{"compound": "tetragonal Na1 P1 Pd1 S4", "space_group": "No. 140", "method": "r2SCAN", "optical dielectric constant": 5.19, "frequency of the lowest-lying optical mode [cm⁻¹]": 64, "highest phonon frequency at Γ with the non-analytical term correction [cm⁻¹]": 612, "maximum principal refractive index n_max": 2.80, "mean Born effective charge Z* of palladium [e]": 0.43}
{"compound": "monoclinic Bi2 Hg1 O4", "space_group": "No. 12", "method": "r2SCAN", "optical dielectric constant": 5.34}
{"compound": "monoclinic ordered Na1.5Li2.5SiO4", "space_group": "No. 15", "method": "r2SCAN", "optical dielectric constant": 2.46, "frequency of the lowest-lying optical mode [cm⁻¹]": 65, "highest phonon frequency at Γ with the non-analytical term correction [cm⁻¹]": 993, "Pekar factor 1/ε_∞ − 1/ε_0": 0.297}
{"compound": "tetragonal Cs2 Hg1 O2", "space_group": "No. 139", "method": "r2SCAN", "optical dielectric constant": 3.10, "frequency of the lowest Γ-point optical mode [cm⁻¹]": 50, "highest phonon frequency at Γ with the non-analytical term correction [cm⁻¹]": 680}
{"compound": "cubic Ba1 F6 Mg2", "space_group": "No. 225", "method": "HSE06", "optical dielectric constant": 2.05, "frequency of the lowest Γ-point optical mode [cm⁻¹]": 90, "highest phonon frequency at Γ with the non-analytical term correction [cm⁻¹]": 559}
{"compound": "orthorhombic Ba1 O5 Sr2 Ti1", "space_group": "No. 71", "method": "r2SCAN", "optical dielectric constant": 4.30, "frequency of the lowest Γ-point optical mode [cm⁻¹]": 58, "highest phonon frequency at Γ with the non-analytical term correction [cm⁻¹]": 667, "average frequency of the IR-active modes [cm⁻¹]": 78}
{"compound": "trigonal O21 P6 Si1 Th2", "space_group": "No. 165", "method": "r2SCAN", "optical dielectric constant": 2.51, "frequency of the lowest Γ-point optical mode [cm⁻¹]": -24, "highest phonon frequency at Γ with the non-analytical term correction [cm⁻¹]": 1286}
{"compound": "rhombohedral Cl6 Cu1 Ta1", "space_group": "No. 146", "method": "r2SCAN", "optical dielectric constant": 5.10, "frequency of the lowest-lying optical mode [cm⁻¹]": -22, "highest phonon frequency at Γ with the non-analytical term correction [cm⁻¹]": 364}
{"compound": "rhombohedral C2 Na2 O6 Sr1", "space_group": "No. 146", "method": "r2SCAN", "optical dielectric constant": 2.41, "frequency of the lowest-lying optical mode [cm⁻¹]": 83, "highest phonon frequency at Γ with the non-analytical term correction [cm⁻¹]": 1561, "Pekar factor 1/ε_∞ − 1/ε_0": 0.272}
{"compound": "KCuZnS2", "space_group": "I-4m2", "method": "r2SCAN", "optical dielectric constant": 5.04}
{"compound": "rhombohedral Bi1 S2 Sb1 Te1", "space_group": "No. 166", "method": "r2SCAN", "optical dielectric constant": 16.88}
{"compound": "otavite (CdCO3)", "space_group": "No. 167", "method": "r2SCAN", "optical dielectric constant": 3.13, "frequency of the lowest Γ-point optical mode [cm⁻¹]": 91, "highest phonon frequency at Γ with the non-analytical term correction [cm⁻¹]": 1546}